Q: What does DFT (LDA) give for In9AlGa2N12 (P31m)?
A: The volume of the unit cell (Z = 1) is 339.8 Å³.

Q: What does DFT-PBEsol give for Ga7P2As3Sb2 (R3m)?
A: The cell volume V (hexagonal axes, 42 atoms) is 988.7 Å³ and the volume per atom is 23.54 Å³.

Q: What does DFT-HSE06 give for wurtzite-stannite Ag2ZnSiS4?
A: The cell volume (Z = 2) is 337.4 Å³.

Task: estimate the AM05 result for SrMn2Ge2 (Fmmm) (remark: doubtful: it relaxed to a cell whose proportions differ from the given one's by over 8%).
Answer: cell volume V (20 atoms) 361.9 Å³

Q: What does r2SCAN+D3(BJ) give for NiTa2Se6 (C2/m)?
A: The volume of the unit cell (Z = 2) is 390.9 Å³.

Q: What does DFT-PBE give for Gd2CSe (P6_3/mmc)?
A: The cell volume is 169.2 Å³ and the number of formula units Z is 2.

Q: What does DFT-r2SCAN give for Cu3VSe4 (I-43m)?
A: The cell volume V is 288.2 Å³ and the number of atoms in the cell is 16.

Q: What does DFT-PBE give for FeCo2NiB2 (Cm)?
A: The conventional cell volume is 106.0 Å³, the number of atoms in the cell is 12 and the volume per atom is 8.833 Å³.

Task: estimate the DFT-r2SCAN result for Cu2Sb-type MnZnSb (P4/nmm).
Answer: volume of the unit cell (Z = 2) 110.4 Å³ and volume per atom 18.40 Å³

Task: estimate the PET-OMAD-S (machine-learned potential) result for IrRhPt10 (I4/mmm).
Answer: conventional cell volume (Z = 2) 355.0 Å³ and volume per atom 14.79 Å³

Task: estimate the MACE-MPA-0 (machine-learned potential) result for Li4S3OH4 (Pm).
Answer: unit cell volume (Z = 1) 168.0 Å³

Q: What does DFT-r2SCAN give for Cr2P (Pnma)?
A: The unit cell volume (Z = 4) is 153.5 Å³.

Q: What does HISS give for Ta2Pd2AlIn (P-4m2)?
A: The conventional cell volume is 112.2 Å³ and the number of formula units Z is 1.

Task: estimate the DFT-PBEsol result for Ba4TeS3 (Pm-3m).
Answer: unit cell volume 276.3 Å³ and number of atoms in the cell 8

Q: What does r2SCAN+rVV10 give for NaTlRuCl6 (C2)?
A: The cell volume V is 958.3 Å³ and the number of formula units Z is 4.

Q: What does DFT-PBE give for Ho5Fe2C7 (Cmmm)?
A: The conventional cell volume (Z = 2) is 376.0 Å³.

Task: estimate the DFT-r2SCAN result for NaCu3S2 (R-3m).
Answer: unit cell volume (hexagonal axes, Z = 3) 293.3 Å³

Q: What does DFT-PBEsol give for YRhTe (F-43m)?
A: The conventional cell volume is 267.2 Å³, the number of formula units Z is 4 and the volume per atom is 22.27 Å³.

Q: What does PET-MAD-S 1.6 (machine-learned potential) give for Y2ScInP4 (I-4m2)?
A: The unit cell volume (16 atoms) is 346.3 Å³.

Q: What does DFT-PBEsol give for Mg3Al2SnO8 (Cm)?
A: The unit cell volume is 299.9 Å³ and the number of atoms in the cell is 28.

Task: estimate the DFT-r2SCAN result for ScTa6Ge (P4/nmm).
Answer: cell volume V 292.8 Å³, number of atoms in the cell 16 and volume per atom 18.30 Å³

Q: What does r2SCAN+SOC give for GaAl2PAs2 (Immm)?
A: The unit cell volume (12 atoms) is 213.0 Å³.

Q: What does r2SCAN+D3(BJ) give for MoW3S4Se4 (P1)?
A: The volume of the conventional unit cell (12 atoms) is 231.1 Å³ and the volume per atom is 19.26 Å³.

Q: What does DFT-r2SCAN give for InGaAlP3 (Cmc2_1)?
A: The unit cell volume (Z = 4) is 528.9 Å³.